- Sr5CaSi2O10 (space group No. 124): DFT-HSE06 cell volume V 502.9 Å³, number of formula units Z 2, volume per atom 13.97 Å³